With DFT-r2SCAN, we obtain for MoPt9Zn2 in P4/mmm an occupation n_4d per Mo atom of 5.1, a DOS-weighted average of E − EF over occupied Mo 4d states of -3.57 eV, an occupation n_5d per Pt atom of 9.0, a DOS-weighted average of E − EF over occupied Pt 5d states of -3.60 eV, an occupation n_3d per Zn atom of 10 and a DOS-weighted average of E − EF over occupied Zn 3d states of -7.11 eV.
Calculations on C6H26As2Mn3N8S6 in P-1 with r2SCAN+rVV10 yield an occupation n_4p per As atom of 2.4, an occupied As 4p band centre relative to the VBM of -4.21 eV, an occupation n_2p per N atom of 3.8, an occupied N 2p band centre relative to the VBM of -7.06 eV, an occupation n_1s per H atom of 0.5 and an occupied H 1s band centre relative to the VBM of -7.38 eV.
Calculations on Ra3Ti2O7 in I4/mmm with DFT-r2SCAN yield an occupation n_3d per Ti atom of 2.0, an occupied Ti 3d band centre relative to the VBM of -2.67 eV, an occupation n_2p per O atom of 5.1 and an occupied O 2p band centre relative to the VBM of -1.75 eV.
Calculations on RaCeO3 in Imma with DFT-r2SCAN yield an occupation n_5d per Ce atom of 1.6, an occupied Ce 5d band centre relative to the VBM of -2.24 eV, an occupation n_4f per Ce atom of 0.9, an occupied Ce 4f band centre relative to the VBM of -0.96 eV, an occupation n_2p per O atom of 4.9 and an occupied O 2p band centre relative to the VBM of -1.38 eV.
Calculations on ordered CeW0.5Mo0.5N3 in P2_1/c with DFT-r2SCAN yield an occupation n_4d per Mo atom of 3.8, a DOS-weighted average of E − EF over occupied Mo 4d states of -4.64 eV, an occupation n_2p per N atom of 3.9 and a DOS-weighted average of E − EF over occupied N 2p states of -3.95 eV.
With DFT-r2SCAN, we obtain for La5Ir2AuIn2 in P4/mbm an occupation n_5d per La atom of 2.1, a DOS-weighted average of E − EF over occupied La 5d states of -2.35 eV, an occupation n_4f per La atom of 0.2, a DOS-weighted average of E − EF over occupied La 4f states of -2.00 eV, an occupation n_5d per Ir atom of 7.9 and a DOS-weighted average of E − EF over occupied Ir 5d states of -2.71 eV.
With DFT-r2SCAN, we obtain for Ti3Pd12Al in P4/mmm an occupation n_3d per Ti atom of 2.6, a DOS-weighted average of E − EF over occupied Ti 3d states of -2.64 eV, an occupation n_4d per Pd atom of 9.3, a DOS-weighted average of E − EF over occupied Pd 4d states of -3.19 eV, an occupation n_3p per Al atom of 1.9 and a DOS-weighted average of E − EF over occupied Al 3p states of -4.03 eV.
With DFT-r2SCAN, we obtain for Mo2Pd6Ag in P-6m2 an occupation n_4d per Mo atom of 5.1, a DOS-weighted average of E − EF over occupied Mo 4d states of -2.89 eV, an occupation n_4d per Pd atom of 9.3, a DOS-weighted average of E − EF over occupied Pd 4d states of -2.98 eV, an occupation n_4d per Ag atom of 9.9 and a DOS-weighted average of E − EF over occupied Ag 4d states of -4.49 eV.
With DFT-r2SCAN, we obtain for LaNi8Si3 in C2/c an occupation n_3p per Si atom of 3.1 and a DOS-weighted average of E − EF over occupied Si 3p states of -4.52 eV.
Calculations on Pb2SnSe3 in Immm with r2SCAN+rVV10 yield an occupation n_6s per Pb atom of 1.9, an occupied Pb 6s band centre relative to the VBM of -8.05 eV, an occupation n_6p per Pb atom of 1.6, an occupation n_5s per Sn atom of 1.9, an occupied Sn 5s band centre relative to the VBM of -6.15 eV and an occupation n_5p per Sn atom of 1.7.
Calculations on Ba8CoTi3Si8O32 in P4 with r2SCAN+U yield an occupation n_3p per Si atom of 0.9, an occupied Si 3p band centre relative to the VBM of -3.89 eV, an occupation n_2p per O atom of 5.2 and an occupied O 2p band centre relative to the VBM of -2.18 eV.
Calculations on InF3 in R-3c with DFT-r2SCAN yield an occupation n_5s per In atom of 0.4, an occupied In 5s band centre relative to the VBM of -3.86 eV, an occupation n_5p per In atom of 0.5, an occupied In 5p band centre relative to the VBM of -2.04 eV, an occupation n_2p per F atom of 5.6 and an occupied F 2p band centre relative to the VBM of -0.99 eV.
With DFT-r2SCAN, we obtain for Mg2AgAu in Fm-3m an occupation n_4d per Ag atom of 9.9, a DOS-weighted average of E − EF over occupied Ag 4d states of -5.44 eV, an occupation n_5d per Au atom of 9.8 and a DOS-weighted average of E − EF over occupied Au 5d states of -5.08 eV.
Calculations on C20H36N2O4 in P-1 with r2SCAN+rVV10 yield an occupation n_2p per N atom of 3.6 and an occupied N 2p band centre relative to the VBM of -4.12 eV.
Calculations on La3Ag2In4 in C2/m with DFT-r2SCAN yield an occupation n_5d per La atom of 2.1, a DOS-weighted average of E − EF over occupied La 5d states of -2.12 eV, an occupation n_4f per La atom of 0.1, a DOS-weighted average of E − EF over occupied La 4f states of -1.46 eV, an occupation n_4d per Ag atom of 9.7 and a DOS-weighted average of E − EF over occupied Ag 4d states of -5.10 eV.
With DFT-r2SCAN, we obtain for ordered Sr0.5Ca0.5Pt5 in Pmmm an occupation n_5d per Pt atom of 9.0 and a DOS-weighted average of E − EF over occupied Pt 5d states of -3.20 eV.
With r2SCAN+rVV10, we obtain for Cs6AtBr5 in C2/m an occupation n_5p per Cs atom of 6.0, an occupied Cs 5p band centre relative to the VBM of -6.83 eV, an occupation n_6p per At atom of 5.7, an occupied At 6p band centre relative to the VBM of -0.07 eV, an occupation n_4p per Br atom of 5.8 and an occupied Br 4p band centre relative to the VBM of -0.81 eV.
Calculations on La2PdAu3As4 in P-4m2 with DFT-r2SCAN yield an occupation n_5d per Au atom of 9.4, a DOS-weighted average of E − EF over occupied Au 5d states of -5.47 eV, an occupation n_4s per As atom of 1.7, a DOS-weighted average of E − EF over occupied As 4s states of -11.45 eV, an occupation n_4p per As atom of 3.7 and a DOS-weighted average of E − EF over occupied As 4p states of -4.00 eV.
Calculations on Hf2Zr2C3 in C2/m with DFT-r2SCAN yield an occupation n_5d per Hf atom of 2.8, an occupation n_4d per Zr atom of 2.8, an occupation n_2p per C atom of 3.3 and a DOS-weighted average of E − EF over occupied C 2p states of -3.10 eV.
Calculations on C2H5KN3O4PS in P-1 with r2SCAN+rVV10 yield an occupation n_2p per O atom of 4.9, an occupied O 2p band centre relative to the VBM of -3.50 eV, an occupation n_2p per N atom of 4.0, an occupied N 2p band centre relative to the VBM of -5.71 eV, an occupation n_1s per H atom of 0.4 and an occupied H 1s band centre relative to the VBM of -7.71 eV.
Calculations on BaMgAu2 in Pnma with DFT-r2SCAN yield an occupation n_5p per Ba atom of 6.0, a DOS-weighted average of E − EF over occupied Ba 5p states of -14.06 eV, an occupation n_5d per Au atom of 9.8 and a DOS-weighted average of E − EF over occupied Au 5d states of -4.77 eV.
Calculations on SrLaCoMnO6 in Cm with r2SCAN+U yield an occupation n_3d per Mn atom of 4.8, an occupied Mn 3d band centre relative to the VBM of -3.90 eV, an occupation n_2p per O atom of 5.0 and an occupied O 2p band centre relative to the VBM of -2.44 eV.
With r2SCAN+rVV10, we obtain for C10H7BF2 in P2_1/c an occupation n_2p per C atom of 2.9, an occupied C 2p band centre relative to the VBM of -4.78 eV, an occupation n_1s per H atom of 0.7, an occupied H 1s band centre relative to the VBM of -5.96 eV, an occupation n_2p per B atom of 1.1 and an occupied B 2p band centre relative to the VBM of -6.83 eV.
Calculations on NbS3-I in P-1 with r2SCAN+rVV10 yield an occupation n_4d per Nb atom of 4.0, an occupied Nb 4d band centre relative to the VBM of -3.41 eV, an occupation n_3p per S atom of 4.3 and an occupied S 3p band centre relative to the VBM of -4.22 eV.